Computed values

Sc$_6$TeO$_{12}$ (R-3, rhombohedral), Sb replacing Te, defect formation energy minimized over growth conditions
functional: r²SCAN with HSE06 band edges
remark: further charges may be stable
defect formation energy E^f for a mid-gap Fermi level: -0.27 eV

ordered Hg$_{0.5}$Zn$_{0.5}$S (Pmn2$_1$, orthorhombic), S-on-Hg antisite defect, defect formation energy minimized over growth conditions
functional: r²SCAN with HSE06 band edges
remark: further charges may be stable
defect formation energy E^f for a mid-gap Fermi level: 1.49 eV

Li$_4$SrP$_2$ (R-3m, rhombohedral), La replacing Sr, defect formation energy minimized over growth conditions
functional: r²SCAN with HSE06 band edges
defect formation energy E^f for a mid-gap Fermi level: -0.34 eV

Cd3ZnTe4 (I-42m), Cd vacancy, site 2a at 0 0 0, in the growth that favours it most
functional: r²SCAN+rVV10 with HSE06 band edges
defect formation energy E^f for a mid-gap Fermi level: 0.96 eV

ordered W$_{0.5}$Mo$_{0.5}$SeS (P-6m2, hexagonal), F replacing S, defect formation energy minimized over growth conditions
functional: r²SCAN+rVV10 with HSE06 band edges
defect formation energy E^f for a mid-gap Fermi level: 1.89 eV

CuNbS$_3$ (Pnma, orthorhombic), native Cu interstitial, defect formation energy minimized over growth conditions
functional: r²SCAN with HSE06 band edges
defect formation energy E^f for a mid-gap Fermi level: 0.50 eV

orthorhombic SrBi$_2$Ta$_2$O$_9$ (Cmc2$_1$, orthorhombic), Er replacing Bi, defect formation energy minimized over growth conditions
functional: r²SCAN with HSE06 band edges
defect formation energy E^f for a mid-gap Fermi level: 0.72 eV

ordered Sn$_{0.5}$Ge$_{0.5}$O$_2$ (Cmmm, orthorhombic), Tm replacing Sn, defect formation energy minimized over growth conditions
functional: r²SCAN with HSE06 band edges
remark: further charges may be stable
defect formation energy E^f for a mid-gap Fermi level: 2.31 eV

LiAsF6 (R-3), Mg on Li's site, in the growth that favours it most
functional: r²SCAN with HSE06 band edges
remark: further charges may be stable
defect formation energy E^f for a mid-gap Fermi level: -0.34 eV

CuInSiS$_4$ (I-4, tetragonal), Ni replacing Cu, defect formation energy minimized over growth conditions
functional: r²SCAN with HSE06 band edges
defect formation energy E^f for a mid-gap Fermi level: 0.49 eV

orthorhombic SnS (Pnma, orthorhombic), Nd replacing Sn, defect formation energy minimized over growth conditions
functional: r²SCAN+rVV10 with HSE06 band edges
remark: further charges may be stable
defect formation energy E^f for a mid-gap Fermi level: 0.84 eV

(H$_3$O)LiSO$_4$ (Pna2$_1$, orthorhombic), Na replacing Li, defect formation energy minimized over growth conditions
functional: r²SCAN with HSE06 band edges
defect formation energy E^f for a mid-gap Fermi level: 0.41 eV